## melt-quenched amorphous As$_{25.7}$Ge$_{4.3}$Pb$_{11.4}$Se$_{58.6}$
r²SCAN+rVV10 results
remark: a learned potential made the glass
mass density (ρ): 5.33 g/cc

## BaMoNpO$_6$ [C2, No. 5]
r²SCAN+U results
formation energy relative to the convex hull: 227 meV per atom
calculated density: 6.25 g/cc

## BiLa$_2$O$_6$Rh [P2$_1$/c, No. 14]
DFT (r2SCAN) results
C$_{44}$: 50.5 GPa
C$_{55}$: 31.7 GPa
C$_{66}$: 78.6 GPa
C$_{15}$: -2.4 GPa
C$_{25}$: 11.7 GPa
C$_{35}$: -3.0 GPa

## Y4In3GaSe2 [Pm]
PET-OMAD-S (machine-learned potential) results
volume per atom: 24.0 Å^3/atom

## BiRuS [P213]
DFT (r2SCAN) results
E$_f$: -0.17 eV/atom

## Ca$_4$FeO$_{24}$Si$_8$Zn$_3$ [P1, No. 1]
r²SCAN+U results
total magnetic moment per atom: 0.10 μB/atom

## Co2InS2 [I4/mmm]
vdW-DF2 results
remark: doubtful: it includes the strain energy of another functional's geometry
E$_f$: -0.19 eV/atom

## F$_4$Ge [C2/c, No. 15]
DFT (LDA) results
CBM effective mass: 0.97 mₑ

## GaMnPdRh [I$\bar{4}$m2, No. 119]
DFT (r2SCAN) results
volume per atom: 14.1 Å^3/atom

## LiAc4Ti3O12 [P-1]
r²SCAN+U results
electron effective mass for density of states calculations: 3.5 mₑ
effective density of states in the conduction band at 300 K: 1.6e+20 per cm³
energy difference from the first conduction band to the next with the same spin: 0.03 eV
effective mass (holes): 4.9 mₑ
m$_{dh}$*: 7.0 mₑ
valence band effective density of states N$_v$ at 300 K: 4.7e+20 per cm³

## Rb2Mo2O7 [Ama2]
DFT (r2SCAN) results
E$_f$: -2.24 eV/atom

## BCsF$_4$ [Pnma, No. 62]
DFT (r2SCAN) results
electron effective mass for density of states calculations: 0.55 mₑ
effective density of states in the conduction band at 300 K: 1e+19 per cm³
CB1–CB2 separation: 1.10 eV
effective mass (holes): 30 mₑ
m$_{dh}$*: 26 mₑ
valence band effective density of states N$_v$ at 300 K: 3.4e+21 per cm³

## NiO$_{48}$V$_{16}$Zn$_{15}$ [P1, No. 1]
r²SCAN+U results
bulk modulus B: 147 GPa

## MnCoYF7 [P63mc, hexagonal]
r²SCAN+U results
E$_f$: -3.21 eV/atom

## Ba$_2$InTe$_5$Y [Cmc2$_1$, No. 36]
r²SCAN+SOC results
remark: The undoped crystal's own electrons and holes change the coefficient by 10 μV/K or more up to 10¹⁸ per cm³ at 900 K, and the second set's often at heavier doping and lower temperature too. Those values hang on the gap, and on giving electrons and holes the same relaxation time. r2SCAN usually makes a gap too narrow. HSE06 gives these bands a gap of 1.14 eV
a-axis electrical conductivity per relaxation time σ/τ of the undoped material at 600 K: 0.0015 ×10¹⁸ per Ω m s
a-axis electrical conductivity per relaxation time σ/τ of the undoped material at 900 K: 0.046 ×10¹⁸ per Ω m s
intrinsic electrical conductivity in the b direction divided by the relaxation time at 600 K: 0.00045 ×10¹⁸ per Ω m s
intrinsic electrical conductivity in the b direction divided by the relaxation time at 900 K: 0.011 ×10¹⁸ per Ω m s
undoped electrical conductivity over relaxation time along the c axis at 600 K: 0.00089 ×10¹⁸ per Ω m s
undoped electrical conductivity over relaxation time along the c axis at 900 K: 0.026 ×10¹⁸ per Ω m s

## ZnSnO2 [Pbca]
DFT (r2SCAN) results
theoretical Kane energy E$_P$ of the lowest direct interband transition: 2.69 eV

## LiTlAg2Br6 [R3]
r²SCAN+rVV10 results
average Bader charge of Li: 0.91 e
average Bader charge of Tl: 1.14 e
average Bader charge of Ag: 0.54 e
average Bader charge of Br: -0.52 e

## Ag$_3$K$_3$Sb$_2$ [R$\bar{3}$m, No. 166]
r²SCAN+rVV10 shifted to the HSE06 gap results
refractive index in the long-wavelength limit: 2.94
high-frequency dielectric constant: 8.63
refractive index at 589 nm: 3.92
birefringence Δn at long wavelengths: 0.088
refractive-index anisotropy at 589 nm: 0.058
direct absorption edge (α = 1 μm⁻¹): 1.67 eV

## Cu$_6$GaPd [P$\bar{6}$m2, No. 187]
DFT (r2SCAN) results
volume per atom: 12.3 Å^3/atom

## Co$_3$IrSc$_2$ [R$\bar{3}$m, No. 166]
r²SCAN+SOC results
magnetic anisotropy energy density: 4.25 MJ/m³
magnetocrystalline energy: 0.77 meV per magnetic atom
μ₀H_K: 20 T
magnetic hardness parameter: 4.31
upper bound on (BH)_max: 57 kJ/m³
net spin magnetization: 0.54 T

## HfRu$_2$Ta [P4/mmm, No. 123]
DFT (r2SCAN) results
saturation magnetisation μ_0M_s: 0.066 T
spin polarisation P(E$_F$): 45 %

## InS$_2$SbSe [P2$_1$/m, No. 11]
PET-OMat-S+D3(BJ) (machine-learned potential) results
E$_f$: -0.38 eV/atom

## pyrite-type F$_2$Ni
r²SCAN+U results
site-averaged Ni spin moment (incl. induced contributions): 2 μB

## Ba$_2$CmWO$_6$ [C2/m, No. 12]
r²SCAN+U shifted to the HSE06 gap results
theoretical E$_{onset}$ − E$_g$: 1.53 eV
direct absorption edge (α = 10 μm⁻¹): 3.00 eV
linear absorption coefficient (direct transitions, 589 nm): 0.11 per μm
limiting efficiency of a 0.5-micrometre-thick solar cell based on the direct absorption spectrum: 6.2 %